Simulation summary

Task: estimate the r2SCAN result for Nb$_2$PbF$_{11}$ in #72.
Answer: average Bader volume of Pb 20.2 Å3, average Bader volume of Nb 9.4 Å3 and average Bader volume of F 14.7 Å3

Task: estimate the r2SCAN result for BiNi$_2$Hf$_2$ in #127.
Answer: average Bader volume of Hf 14.6 Å3, average Bader volume of Ni 16.4 Å3 and average Bader volume of Bi 25.5 Å3

Q: What does r2SCAN give for Tl3HoAs2O6 in P-3m1?
A: The average Bader volume of Tl is 28.2 Å3, the average Bader volume of Ho is 12.8 Å3, the average Bader volume of As is 19.0 Å3 and the average Bader volume of O is 14.1 Å3.

Task: estimate the r2SCAN result for Zr$_2$Hf$_2$C$_3$ in #12.
Answer: average Bader volume of Hf 13.8 Å3, average Bader volume of Zr 15.3 Å3 and average Bader volume of C 14.7 Å3

Q: What does r2SCAN give for Sn$_6$Fe$_4$La in #121?
A: The average Bader volume of La is 23.2 Å3, the average Bader volume of Fe is 13.7 Å3 and the average Bader volume of Sn is 25.7 Å3.

Task: estimate the r2SCAN+rVV10 result for TiLiRbI$_6$ in #149.
Answer: average Bader volume of Rb 30.2 Å3, average Bader volume of Li 4.0 Å3, average Bader volume of Ti 10.5 Å3 and average Bader volume of I 51.3 Å3

Q: What does r2SCAN give for Ni6Pd2Pt in P42/mnm?
A: The average Bader volume of Ni is 10.7 Å3, the average Bader volume of Pd is 14.6 Å3 and the average Bader volume of Pt is 16.8 Å3.

Q: What does r2SCAN give for Al$_3$ScYSi$_2$ in #8?
A: The average Bader volume of Y is 15.2 Å3, the average Bader volume of Sc is 11.9 Å3, the average Bader volume of Al is 15.8 Å3 and the average Bader volume of Si is 25.7 Å3.